Calculated properties

Within DFT-r2SCAN, LaMn2GeN (Cmcm) is found to have a net magnetic moment of 0.00 μB per formula unit.

Within DFT-r2SCAN, Ce2Pd9Sb3 (Cmcm) is found to have a total magnetic moment of 0.00 μB/formula unit.

Within LC-ωPBE, Cu2MnHfS4 (I-42m, no. 121) is found to have a net magnetic moment of 0.00 μB per formula unit.

Within r2SCAN+rVV10, manganese(II) selenide (P4/nmm, no. 129) is found to have a total spin moment of 0.00 μB/formula unit.

Within r2SCAN+rVV10, HfZrSn2O6 (Pc) is found to have a total spin moment of 0.00 μB per formula unit.

Sm3(BO3)S3 (P-1, no. 2) was studied in DFT-r2SCAN (remark: 4f moments left out), where its net moment per formula unit equals 0.00 μB.

Within DFT-r2SCAN, Ti3N (P6_222, no. 180) is found to have a total spin moment of 0.00 μB per formula unit.

Within DFT (LDA), Os2AlInO8 (P-1, no. 2) (remark: another spin order may be lower) is found to have a total spin moment of 0.76 μB per formula unit.

Ca2Co3As4 (P4mm, no. 99) was studied in mBEEF (remark: another spin order may be lower), where its magnetic moment per formula unit equals 1.03 μB.

CsTl2Fe3O6 (P2_1, no. 4) was studied in r2SCAN+rVV10, where its total spin moment equals 0.00 μB/formula unit.

Ca5Ga2 (C2/c, no. 15) was studied in DFT-r2SCAN, where its total magnetic moment equals 0.00 μB/formula unit.

Within DFT-HSE06, MoPF6 (R-3, no. 148) (remark: another spin order may be lower) is found to have a net moment of 3.00 μB/formula unit.

Within DFT-PBEsol, BaCoSO (Cmcm, no. 63) (remark: other calculations of this phase find no net moment) is found to have a total magnetization of 2.83 μB per formula unit.

Within DFT-r2SCAN, SrS2 (I4/mcm) is found to have a total magnetic moment of 0.00 μB/formula unit.

Within DFT-r2SCAN, AgGe4As3 (P-43m) is found to have a total magnetization of 0.00 μB per formula unit.

Within PBEsol+SOC, Fe2PtPd (P4/mmm, no. 123) is found to have a total spin moment of 6.40 μB per formula unit.